compound, symmetry, method, result
ZrGeSb, P4/nmm, r²SCAN+rVV10, conventional cell volume 125.8 Å³; number of formula units Z 2
cubic K2CrF6, Fm-3m, r²SCAN+U, conventional cell volume (Z = 4) 541.1 Å³
In3Al2As4Sb, R3m, TM, cell volume V (hexagonal axes) 807.8 Å³; number of formula units Z 3; volume per atom 26.93 Å³
Mg6As, P21/m, r2SCAN, volume of the conventional unit cell (70 atoms) 1569 Å³
CuIr₃Ti₂Si₄, P-4m2, OFR2, conventional cell volume (Z = 1) 146.5 Å³
Ni₅Pt₂Fe₂, C2/m, MACE-MPA-0 (machine-learned potential), unit-cell volume (Z = 2) 223.1 Å³
MnCoLi2, P4/mmm, rVV10, unit-cell volume (4 atoms) 50.92 Å³
NbTaSe₅, I4mm, PBEsol, conventional cell volume 544.7 Å³; number of formula units Z 2
Al₆Ca₂O₁₁, Pnnm, PBE0, volume of the unit cell 863.4 Å³; number of formula units Z 4
B2 MoW, -, PBEsol, volume of the conventional unit cell (2 atoms) 31.02 Å³; volume per atom 15.51 Å³
D022 TaPd3, I4/mmm, vdW-DF3-opt2, conventional cell volume (8 atoms) 121.6 Å³; volume per atom 15.20 Å³
α-Al₃Y, -, LDA, unit cell volume 149.3 Å³; number of formula units Z 2